First-principles data

## CuScTe2 (I-42d)
r²SCAN results
net magnetic moment: 0.00 μB per formula unit

## Hf4Mn3Cu (Pmmm)
r²SCAN results
net magnetic moment: 5.69 μB per formula unit

## LiSc2Au3 (P-3m1)
r²SCAN results
net magnetic moment: 0.00 μB per formula unit

## Ba4Zn3Ga5 (P-6m2)
r²SCAN results
net magnetic moment: 0.47 μB per formula unit

## Cu2AgIn3 (P-4m2)
r²SCAN results
net magnetic moment: 0.00 μB per formula unit

## uranium oxyselenide (P4/nmm)
GGA-PBEsol results
net magnetic moment: 1.97 μB per formula unit

## Zr2Mn3Fe (Ama2)
r²SCAN results
net magnetic moment: 0.00 μB per formula unit

## Pd3AuTl2Se (R-3m)
r2SCAN+rVV10 results
net magnetic moment: 0.00 μB per formula unit

## MnAsSe2S2 (P-1)
HSE results
remark: another spin order may be lower
net magnetic moment: 2.34 μB per formula unit

## TaPdPt2 (P2_1/m)
r²SCAN results
net magnetic moment: 0.00 μB per formula unit

## K3CrRh2Se6 (C2/m)
r²SCAN results
net magnetic moment: 0.00 μB per formula unit

## NaMn2O4 (Cmcm)
r2SCAN+U results
net magnetic moment: 0.00 μB per formula unit

## Mn2MoCl6 (Pnnm)
r2SCAN+U results
net magnetic moment: 6.00 μB per formula unit

## KCrSbO6 (P2_1/m)
r²SCAN results
net magnetic moment: 0.00 μB per formula unit

## Zr3Ni3Sb4 (I-43d)
r²SCAN results
net magnetic moment: 0.00 μB per formula unit

## TiSnO3 (R-3)
HSE results
net magnetic moment: 0.00 μB per formula unit

## Ac2C3 (I-43d)
r²SCAN results
net magnetic moment: 0.00 μB per formula unit

## Fe3Ag (Pm-3m)
r²SCAN results
net magnetic moment: 8.36 μB per formula unit

## La6CoO12 (R-3)
PBEsol+SOC results
net magnetic moment: 2.97 μB per formula unit

## Ba8Ag7SnTe8F8 (F222)
r2SCAN+rVV10 results
remark: the magnetic order is undecided
net magnetic moment: 0.00 μB per formula unit

## molybdenum(III) oxide (Pbcn)
r²SCAN results
net magnetic moment: 0.00 μB per formula unit

## Mn5FeAs4 (C2/m)
r²SCAN results
net magnetic moment: 0.00 μB per formula unit

## AuFe (R-3m)
LDA results
remark: another spin order may be lower
net magnetic moment: 2.81 μB per formula unit

## MnTi2O6 (P4_2/mnm)
r2SCAN+U results
net magnetic moment: 0.00 μB per formula unit